Simulation summary

HSE06 run on Al2As3K3 (P21/m), antisite As on the Al sublattice finished: transition level above valence band (+2/+1) = 0.29 eV, transition level below conduction band (+2/+1) = 1.80 eV, transition level above valence band (+1/0) = 0.54 eV, transition level below conduction band (+1/0) = 1.55 eV, transition level above valence band (0/-2) = 1.31 eV, transition level below conduction band (0/-2) = 0.78 eV
DD-RSH-CAM run on Ga2Se4Te (I4/m), Se vacancy finished: transition level above valence band (+2/0) = 0.58 eV, transition level below conduction band (+2/0) = 1.72 eV, transition level above valence band (0/-1) = 0.86 eV, transition level below conduction band (0/-1) = 1.44 eV
DD-RSH-CAM run on DyRbS2 (R-3m), antisite Rb on the Dy sublattice (remark: 4f levels left out) finished: transition level above valence band (0/-1) = 0.59 eV, transition level below conduction band (0/-1) = 3.35 eV, transition level above valence band (-1/-2) = 1.06 eV, transition level below conduction band (-1/-2) = 2.89 eV
HSE06 run on Ba2Ge (Pnma), Nd on Ba's site, site 4c at 0.15 0.25 0.58 (remark: further charges may be stable; 4f levels left out) finished: transition level above valence band (+1/0) = 0.31 eV, transition level below conduction band (+1/0) = 0.00 eV
HSE06 run on chalcopyrite In0.5Ga0.5P, Sn dopant on an In site (remark: further charges may be stable) finished: transition level above valence band (+1/0) = 1.95 eV, transition level below conduction band (+1/0) = 0.01 eV
HSE06 run on Hf2S6Ti (C2/m), Al dopant on a Hf site finished: transition level above valence band (+1/-1) = 0.29 eV, transition level below conduction band (+1/-1) = 1.02 eV
r²SCAN with HSE06 band edges run on Zn4B6O13 (I-43m), Mn on Zn's site finished: transition level above valence band (+2/+1) = 0.56 eV, transition level below conduction band (+2/+1) = 4.92 eV, transition level above valence band (+1/0) = 1.63 eV, transition level below conduction band (+1/0) = 3.85 eV
HSE06 run on Al14Ca11O32 (C2), N dopant on an O site, Wyckoff site 4c, atomic coordinates 0.15, 0.55, 0.44 finished: transition level above valence band (+1/0) = 0.67 eV, transition level below conduction band (+1/0) = 4.22 eV, transition level above valence band (0/-1) = 2.47 eV, transition level below conduction band (0/-1) = 2.43 eV
r²SCAN with HSE06 band edges run on KNd(SO4)2·H2O (P21/c), K vacancy (remark: further charges may be stable; 4f levels left out) finished: transition level above valence band (0/-1) = 1.73 eV, transition level below conduction band (0/-1) = 5.80 eV
HSE06 run on AgGaO4Zn2 (I-42m), Tb dopant on an Ag site (remark: further charges may be stable; 4f levels left out) finished: transition level above valence band (+2/+1) = 1.53 eV, transition level below conduction band (+2/+1) = 0.11 eV, transition level above valence band (+1/0) = 1.62 eV, transition level below conduction band (+1/0) = 0.03 eV
HSE06 run on C10H8N6Se2Zn (Cmce), S dopant on a N site, 8f site, fractional coordinates 0, 0.1, 0.86 (remark: further charges may be stable) finished: transition level above valence band (+1/-1) = 1.93 eV, transition level below conduction band (+1/-1) = 1.10 eV
HSE06 run on monoclinic HfO2 (P21/c), S on O's site next to Sn on Hf's site (remark: S_O–Sn_Hf(+8) has rearranged away from the named sites; the host may rearrange around S_O–Sn_Hf(+8); S_O–Sn_Hf(+8) may not be converged; the host may rearrange around S_O–Sn_Hf(+6); S_O–Sn_Hf(+6) may not be converged; a level of S_O–Sn_Hf may be missing) finished: transition level above valence band (+8/+6) = 0.28 eV, transition level below conduction band (+8/+6) = 5.40 eV
r²SCAN with HSE06 band edges run on BaIn2O4 (P21/m), Cl dopant on an O site, 2e (0.04, 0.25, 0.69) (remark: further charges may be stable) finished: transition level above valence band (+1/0) = 3.67 eV, transition level below conduction band (+1/0) = 0.03 eV
DD-RSH-CAM run on o'-O5P2 (Pnma), N dopant on an O site, Wyckoff site 4c, atomic coordinates 0.23, 0.25, 0.01 finished: transition level above valence band (0/-1) = 3.75 eV, transition level below conduction band (0/-1) = 6.48 eV
DD-RSH-CAM run on O3PdSe (C2/m), interstitial Li (remark: further charges may be stable) finished: transition level above valence band (+1/0) = 2.74 eV, transition level below conduction band (+1/0) = 0.99 eV
HSE06 run on Ac3Si2S8I (C2/c), I vacancy finished: transition level above valence band (+1/-1) = 3.06 eV, transition level below conduction band (+1/-1) = 0.94 eV
r²SCAN+rVV10 with HSE06 band edges run on Ba2HfSe2S2 (I4/mmm), F on S's site finished: transition level above valence band (+1/0) = 1.40 eV, transition level below conduction band (+1/0) = 0.01 eV
HSE06 run on Cu2HgSSe3Sn (Cm), interstitial H finished: transition level above valence band (+1/0) = 0.41 eV, transition level below conduction band (+1/0) = 0.00 eV
HSE06 run on Al4Se7Sn (Pc), Al interstitial finished: transition level above valence band (+3/+2) = 0.90 eV, transition level below conduction band (+3/+2) = 2.31 eV, transition level above valence band (+2/+1) = 1.00 eV, transition level below conduction band (+2/+1) = 2.21 eV, transition level above valence band (+1/-1) = 2.55 eV, transition level below conduction band (+1/-1) = 0.66 eV
HSE06 run on CMgN2 (R-3m), vanadium dopant on a Mg site finished: transition level above valence band (+1/0) = 1.87 eV, transition level below conduction band (+1/0) = 3.21 eV, transition level above valence band (0/-3) = 4.63 eV, transition level below conduction band (0/-3) = 0.45 eV
DD-RSH-CAM run on CuAu-I ordered In0.5Ga0.5As (P-4m2), Si dopant on a Ga site finished: transition level above valence band (+1/0) = 0.80 eV, transition level below conduction band (+1/0) = 0.00 eV
r²SCAN+rVV10 with HSE06 band edges run on C7H6Cl2N4 (P21/c), N vacancy, site 4e at 0.23 0.74 0.64 finished: transition level above valence band (+1/0) = 0.39 eV, transition level below conduction band (+1/0) = 3.26 eV, transition level above valence band (0/-1) = 3.09 eV, transition level below conduction band (0/-1) = 0.55 eV
DD-RSH-CAM run on BaZnF4 (Cmc21), interstitial Zn (remark: further charges may be stable) finished: transition level above valence band (+2/0) = 8.38 eV, transition level below conduction band (+2/0) = 2.81 eV
r²SCAN+rVV10 with HSE06 band edges run on Ag2AlGaSe4 (I-4), Al vacancy finished: transition level above valence band (-2/-3) = 1.43 eV, transition level below conduction band (-2/-3) = 0.45 eV